Simulation summary

monoclinic Sn2H2Cl4 [P2_1/c, no. 14] by r²SCAN+D3(BJ) -> conventional cell volume (Z = 2) 403.6 Å³